DFT results

PET-OMAD-S (machine-learned potential) gives ordered Mg0.6Zn0.4O (Immm, no. 71) a volume of the unit cell of 190.2 Å³ and a number of atoms in the cell of 20.
PET-OMat-S (machine-learned potential) predicts that Rh6PdCu (C2/m, no. 12) has a volume of the unit cell of 669.4 Å³ and a number of formula units Z of 6.